Computed values

| Crystal | Functional | Remark | Calculated gap without tail states [eV] |
|---|---|---|---|
| amorphous Te41.4Ge31Se27.6 | r²SCAN+D3 | a learned potential made the glass | 1.120 |